Calculated properties

HSE06+D3 gives pyrite-type RuO2 a spin moment of Ru of 1.05 μB.